Computed values

Within r²SCAN, monoclinic RbUPuO$_{6}$ (space group C2/m) is found to have a convex hull distance ΔE$_{hull}$ of 80 meV/atom, an E$_{coh}$ per atom of 5.93 eV atom⁻¹, a mass per unit volume of 6.38 g cm⁻³ and a ΔH$_{f}$ (incl. SOC) of -3.055 eV atom⁻¹. AgSn3Se4 (space group Cmmm) was studied in r2SCAN+rVV10 (remark: metallic, and in good metals electrons carry most of the heat), where its K/G equals 2.72, its speed of sound (longitudinal) equals 3.77 km s⁻¹, its transverse sound velocity equals 1.87 km s⁻¹, its mean sound speed equals 2.10 km s⁻¹, its Debye temperature θ$_{D}$ equals 215 K and its amorphous limit of the lattice thermal conductivity equals 0.49 W m-1 K-1. cubic Li$_{3}$Sn (space group Fm$\bar{3}$m) (at p = 3 GPa) was studied in HSE06, where its calculated electronic band gap equals 0.00 eV. Within r2SCAN with spin–orbit coupling, CuSe3I (space group R-3m) is found to have a valence-band spin-splitting energy of 0.00 meV, a linear-in-k valence-band spin-splitting parameter of 0.00 eV Å, a spin splitting of the conduction band of 0.00 meV and a spin-splitting coefficient α$_{CB}$ of 0.00 eV Å. ZnF$_{2}$(100)/Ag$_{2}$SiO$_{3}$(011) was studied in r2SCAN+rVV10 with HSE06 band edges, where its valence-band offset (ZnF$_{2}$ minus Ag$_{2}$SiO$_{3}$) equals -2.85 eV and its conduction-band offset (ZnF$_{2}$ minus Ag$_{2}$SiO$_{3}$) equals 1.28 eV. monoclinic Cs$_{2}$Mg$_{3}$MoF$_{12}$ (space group C2/m) was studied in HSE06, where its largest sphere-integrated Mo moment magnitude equals 1.10 Bohr magnetons. Within r2SCAN+rVV10, cubic In$_{4}$AsP$_{3}$ (space group P$\bar{4}$3m) is found to have a B$_{0}$ of 68 GPa. monoclinic C$_{10}$H$_{14}$N$_{2}$NiO$_{6}$ (space group P2$_{1}$) was studied in HSE06, where its calculated electronic band gap equals 4.15 eV.